With GGA-PBEsol, we obtain for RhCuAl6 in Fm-3m a unit-cell volume (Z = 4) of 464.2 Å³.
Calculations on Br₆MgSr₂ in P2₁/c with r²SCAN yield a cell volume V (18 atoms) of 545.9 Å³.
With r2SCAN+U, we obtain for CoK₂O₃ in Cmcm a cell volume (24 atoms) of 431.0 Å³ and a volume per atom of 17.96 Å³.
Calculations on Al₂AsIn₂Sb₃ in Imm2 with GGA-PBEsol yield a unit cell volume of 394.3 Å³ and a number of formula units Z of 2.
Calculations on CaO₅UZn in Pca2₁ with r²SCAN yield a unit cell volume of 865.9 Å³ and a number of atoms in the cell of 64.
Calculations on O₃RbSb in Pn3̄ with r2SCAN+rVV10 yield a unit cell volume of 916.8 Å³ and a number of atoms in the cell of 60.
Calculations on Ga5B2As4Sb3 in R3m with GGA-PBEsol yield a unit cell volume (hexagonal axes, 42 atoms) of 933.8 Å³.
Calculations on CaSnZn in P6₃/mmc with GGA-PBEsol yield a cell volume V of 142.2 Å³ and a number of formula units Z of 2.